First-principles data

CoNiInSb (Pmma) ((100) biaxial strain, ε = -3%) was studied in PBEsol+DMFT, where its γ$_{el}$ equals 9.036 mJ/(mol K²).